DFT results

Within r²SCAN, SrPd<sub>2</sub>Zn in R-3m, #166 is found to have an energy above hull of 0.0 meV/atom, a cohesive energy of 3.53 eV/atom, a states at Fermi level of 0.30 per eV per atom, an unenhanced Sommerfeld coefficient of 2.84 mJ/(mol K²) and a density of 7.90 g/cm³. Within PBEsol+DMFT, CoPt<sub>4</sub> in I4/mmm, #139 ((001) biaxial strain, ε<sub>∥</sub> = +1.6%, ε<sub>⊥</sub> = 0) is found to have an electronic heat capacity coefficient γ of 64.30 mJ/(mol K²). Within PBEsol+DMFT, SrNiAgSi2 in F222 is found to have an electronic heat capacity coefficient γ of 7.645 mJ/(mol K²). Within r2SCAN+rVV10, LaScSb in I4/mmm, #139 is found to have an isochoric heat capacity (50 K) of 31.2 J/(mol K), an isochoric heat capacity (100 K) of 56.7 J/(mol K), an isochoric heat capacity (200 K) of 69.3 J/(mol K), an isochoric heat capacity (298 K) of 72.3 J/(mol K), an isochoric heat capacity (600 K) of 74.1 J/(mol K) and an isochoric heat capacity (1000 K) of 74.7 J/(mol K). Within r²SCAN, VCo in Pm-3m is found to have an energy above hull of 0.0 meV/atom, a cohesive energy of 4.85 eV/atom, a states at Fermi level of 0.42 per eV per atom, an unenhanced Sommerfeld coefficient of 2.00 mJ/(mol K²) and a density of 7.57 g/cm³. Within PBEsol+DMFT, CaLaNi<sub>2</sub>As<sub>2</sub> in P-3m1, #164 is found to have an electronic heat capacity coefficient γ of 5.352 mJ/(mol K²). Within r²SCAN, Pd<sub>8</sub>PtAl<sub>2</sub> in C2/m, #12 is found to have an energy above hull of 27 meV/atom, a cohesive energy of 4.63 eV/atom, a states at Fermi level of 0.77 per eV per atom, an unenhanced Sommerfeld coefficient of 19.9 mJ/(mol K²), a density of 11.33 g/cm³ and a formation energy with spin-orbit coupling of -0.476 eV/atom. Within r²SCAN, ordered NiTe<sub>0.5</sub>Se<sub>0.5</sub> in R3m, #160 is found to have an energy above hull of 99 meV/atom, a cohesive energy of 3.70 eV/atom, a states at Fermi level of 0.62 per eV per atom, an unenhanced Sommerfeld coefficient of 2.92 mJ/(mol K²), a density of 6.67 g/cm³ and a formation energy with spin-orbit coupling of -0.170 eV/atom. Within r²SCAN, Pd2ZrAl in P4/mmm is found to have an energy above hull of 66 meV/atom, a cohesive energy of 5.16 eV/atom, a states at Fermi level of 0.48 per eV per atom, an unenhanced Sommerfeld coefficient of 4.56 mJ/(mol K²) and a density of 8.54 g/cm³. La<sub>2</sub>PdRh in Pm, #6 was studied in PBEsol+DMFT, where its electronic heat capacity coefficient γ equals 6.088 mJ/(mol K²). Within PBEsol+DMFT, Co<sub>7</sub>Ag in P-6m2, #187 is found to have an electronic heat capacity coefficient γ of 175.52 mJ/(mol K²). Sr<sub>2</sub>YGeSe<sub>5</sub> in Cmc2<sub>1</sub>, #36 was studied in r2SCAN+rVV10, where its energy above hull equals 44 meV/atom, its cohesive energy equals 4.60 eV/atom, its states at Fermi level equals 0.04 per eV per atom, its unenhanced Sommerfeld coefficient equals 0.99 mJ/(mol K²) and its density equals 4.97 g/cm³.